| Crystal | Symmetry | Functional | Remark | Result |
|---|---|---|---|---|
| YZnF₅ | C2/c, monoclinic | r2SCAN meta-GGA | - | single-crystal elastic constant C44 36.3 GPa; single-crystal elastic constant C55 61.7 GPa; single-crystal elastic constant C66 20.9 GPa; single-crystal elastic constant C15 62.1 GPa; single-crystal elastic constant C25 -17.5 GPa; single-crystal elastic constant C35 -17.0 GPa |
| NiAu₅ | C2/m, monoclinic | r2SCAN meta-GGA | - | single-crystal elastic constant C44 42.5 GPa; single-crystal elastic constant C55 30.0 GPa; single-crystal elastic constant C66 41.6 GPa; single-crystal elastic constant C15 -19.9 GPa; single-crystal elastic constant C25 -2.0 GPa; single-crystal elastic constant C35 23.3 GPa |
| Ti₂TaP | Cmcm, orthorhombic | r2SCAN meta-GGA | - | single-crystal elastic constant C44 94.0 GPa; single-crystal elastic constant C55 106 GPa; single-crystal elastic constant C66 106 GPa |
| Sc₂FeCo₂ | Immm, orthorhombic | r2SCAN meta-GGA | - | single-crystal elastic constant C11 163 GPa; single-crystal elastic constant C12 123 GPa; single-crystal elastic constant C13 68.7 GPa; single-crystal elastic constant C22 189 GPa; single-crystal elastic constant C23 63.1 GPa; single-crystal elastic constant C33 181 GPa |
| Zr₃Ni₂Zn₃ | P6̄2m, hexagonal | r2SCAN meta-GGA | - | single-crystal elastic constant C11 164 GPa; single-crystal elastic constant C12 94.1 GPa; single-crystal elastic constant C13 111 GPa; single-crystal elastic constant C33 156 GPa; single-crystal elastic constant C44 60.8 GPa |
| Co₂Rh₂Ir₃ | C2/m, monoclinic | r2SCAN meta-GGA | - | single-crystal elastic constant C46 -32.1 GPa |
| Ta₂Pt₉Ag | P4/mmm, tetragonal | r2SCAN meta-GGA | - | single-crystal elastic constant C11 345 GPa; single-crystal elastic constant C12 206 GPa; single-crystal elastic constant C13 206 GPa; single-crystal elastic constant C33 330 GPa; single-crystal elastic constant C44 116 GPa; single-crystal elastic constant C66 117 GPa |
| Ca₂NiIr₄P₃ | P4̄m2, tetragonal | r2SCAN meta-GGA | - | single-crystal elastic constant C11 229 GPa; single-crystal elastic constant C12 166 GPa; single-crystal elastic constant C13 142 GPa; single-crystal elastic constant C33 293 GPa; single-crystal elastic constant C44 64.4 GPa; single-crystal elastic constant C66 89.6 GPa |
| Bi2FeSnO6 | P21/c | r2SCAN+U | - | single-crystal elastic constant C44 75.0 GPa; single-crystal elastic constant C55 67.9 GPa; single-crystal elastic constant C66 38.8 GPa; single-crystal elastic constant C15 12.2 GPa; single-crystal elastic constant C25 6.5 GPa; single-crystal elastic constant C35 7.3 GPa |
| Ag3Sn | P-6m2 | r2SCAN meta-GGA | - | single-crystal elastic constant C11 107 GPa; single-crystal elastic constant C12 68.7 GPa; single-crystal elastic constant C13 59.5 GPa; single-crystal elastic constant C33 124 GPa; single-crystal elastic constant C44 4.5 GPa |
| Rh₃Ga₅ | P1̄, triclinic | r2SCAN meta-GGA | - | single-crystal elastic constant C24 22.1 GPa; single-crystal elastic constant C25 5.5 GPa; single-crystal elastic constant C26 -3.0 GPa; single-crystal elastic constant C34 2.1 GPa; single-crystal elastic constant C35 0.1 GPa; single-crystal elastic constant C36 2.3 GPa |
| Sc6Cu2O | P21/c | r2SCAN meta-GGA | - | single-crystal elastic constant C46 2.0 GPa |
| YGaS3 | Ama2 | r2SCAN+rVV10 | elastically unstable | single-crystal elastic constant C11 101 GPa; single-crystal elastic constant C12 15.4 GPa; single-crystal elastic constant C13 19.4 GPa; single-crystal elastic constant C22 25.5 GPa; single-crystal elastic constant C23 7.7 GPa; single-crystal elastic constant C33 74.8 GPa |
| MgRh₂P₂ | I4/mmm, tetragonal | r2SCAN meta-GGA | - | single-crystal elastic constant C11 230 GPa; single-crystal elastic constant C12 134 GPa; single-crystal elastic constant C13 123 GPa; single-crystal elastic constant C33 294 GPa; single-crystal elastic constant C44 40.2 GPa; single-crystal elastic constant C66 78.1 GPa |
| V₅C₂ | C2/c, monoclinic | r2SCAN meta-GGA | - | single-crystal elastic constant C44 142 GPa; single-crystal elastic constant C55 114 GPa; single-crystal elastic constant C66 96.4 GPa; single-crystal elastic constant C15 3.6 GPa; single-crystal elastic constant C25 14.9 GPa; single-crystal elastic constant C35 -9.2 GPa |
| CuAlTiS₄ | Imma, orthorhombic | r2SCAN meta-GGA | - | single-crystal elastic constant C44 57.3 GPa; single-crystal elastic constant C55 51.8 GPa; single-crystal elastic constant C66 30.8 GPa |
| CsSn₂Br₅ | I4/mcm, tetragonal | r2SCAN+rVV10 | - | single-crystal elastic constant C11 26.5 GPa; single-crystal elastic constant C12 13.7 GPa; single-crystal elastic constant C13 8.8 GPa; single-crystal elastic constant C33 19.0 GPa; single-crystal elastic constant C44 10.6 GPa; single-crystal elastic constant C66 14.0 GPa |
| Y4MgZn3 | Pmmm | r2SCAN meta-GGA | - | single-crystal elastic constant C44 19.2 GPa; single-crystal elastic constant C55 47.2 GPa; single-crystal elastic constant C66 47.5 GPa |
| CaCr(PO4)2 | P-3 | r2SCAN+U | elastically unstable | single-crystal elastic constant C15 28.9 GPa |
| YRh₄ZnIn₂ | P4/mmm, tetragonal | r2SCAN meta-GGA | - | single-crystal elastic constant C11 255 GPa; single-crystal elastic constant C12 96.3 GPa; single-crystal elastic constant C13 120 GPa; single-crystal elastic constant C33 242 GPa; single-crystal elastic constant C44 76.5 GPa; single-crystal elastic constant C66 69.2 GPa |
| HoPdAs | Pnma | r2SCAN meta-GGA | - | single-crystal elastic constant C44 58.8 GPa; single-crystal elastic constant C55 51.2 GPa; single-crystal elastic constant C66 69.3 GPa |
| Ba₈Fe₈O₂₁ | P1, triclinic | r2SCAN+U | - | single-crystal elastic constant C24 16.9 GPa; single-crystal elastic constant C25 -0.3 GPa; single-crystal elastic constant C26 5.5 GPa; single-crystal elastic constant C34 2.3 GPa; single-crystal elastic constant C35 -5.4 GPa; single-crystal elastic constant C36 -2.6 GPa |
| Mg3PdGa2Al3 | P-62m | r2SCAN meta-GGA | - | single-crystal elastic constant C11 111 GPa; single-crystal elastic constant C12 51.2 GPa; single-crystal elastic constant C13 73.3 GPa; single-crystal elastic constant C33 76.2 GPa; single-crystal elastic constant C44 37.5 GPa |
| C₁₀H₁₈N₈NiO₂ | P1̄, triclinic | r2SCAN+rVV10 | - | single-crystal elastic constant C44 7.9 GPa; single-crystal elastic constant C55 10.6 GPa; single-crystal elastic constant C66 18.8 GPa; single-crystal elastic constant C14 3.2 GPa; single-crystal elastic constant C15 -10.8 GPa; single-crystal elastic constant C16 -3.0 GPa |